Computed values

[HSE06+D3] InNbO4 (P2/c, No. 13): heat of formation = -2.3 eV per atom